DFT results

LiLa4CuO8 (#65) | GGA-PBE | mass per unit volume: 6.12 g/cm3 | energy of cohesion: 6.12 eV atom⁻¹
CuS2 (#58) | r²SCAN | mass per unit volume: 4.32 g/cm3 | E_compound − E_competing phases: 7 meV/atom | energy of cohesion: 3.46 eV atom⁻¹ | electronic DOS g(E_F): 0.42 per eV per atom; vs experiment: CuS2 (pyrite type, Pa-3): density 4.24 g/cm³
Ni(NH3)2I2 (#44) | r2SCAN+rVV10 | mass per unit volume: 3.31 g/cm3 | energy of cohesion: 3.27 eV atom⁻¹
LiMg4Ni2Sb3 (#156), no spin | r²SCAN | mass per unit volume: 4.94 g/cm3 | energy of cohesion: 2.83 eV atom⁻¹ | electronic DOS g(E_F): 0.23 per eV per atom
MgV6Sn6 (#191) | r²SCAN | mass per unit volume: 7.25 g/cm3 | energy of cohesion: 3.87 eV atom⁻¹ | electronic DOS g(E_F): 0.39 per eV per atom
LiTaN2 (P-3m1) | r²SCAN | mass per unit volume: 7.86 g/cm3 | E_compound − E_competing phases: 143 meV/atom | energy of cohesion: 5.91 eV atom⁻¹
CuMn2O4 (#10) | r2SCAN+rVV10 | mass per unit volume: 4.60 g/cm3 | E_compound − E_competing phases: 65 meV/atom | energy of cohesion: 4.92 eV atom⁻¹; vs experiment: CuMn2O4 (Fd-3m): density 5270 kg/m³
Tl5Se2I (#140) | GGA-PBE | mass per unit volume: 7.82 g/cm3 | E_compound − E_competing phases: 0 meV/atom | energy of cohesion: 2.53 eV atom⁻¹
SrAu2(SO4)4 (#15) | r2SCAN+rVV10 | mass per unit volume: 4.08 g/cm3 | E_compound − E_competing phases: 7 meV/atom | energy of cohesion: 4.32 eV atom⁻¹
TlMo4O6 (#127) | r²SCAN | mass per unit volume: 8.30 g/cm3 | energy of cohesion: 5.50 eV atom⁻¹ | electronic DOS g(E_F): 0.26 per eV per atom
BaSrZnF6 (#107) | r²SCAN | mass per unit volume: 5.18 g/cm3 | E_compound − E_competing phases: 50 meV/atom | energy of cohesion: 4.81 eV atom⁻¹
LiFe2F6 (#1) | r2SCAN+U | mass per unit volume: 3.76 g/cm3